r²SCAN+U predicts that Ni2Cr2Ti2O9 (P-3c1) has a cell volume V of 298.5 Å³, a number of formula units Z of 2 and a volume per atom of 9.950 Å³.

DFT (LDA) gives ordered Al0.5Ga0.5Sb (P3m1) a cell volume V of 112.3 Å³ and a number of atoms in the cell of 4.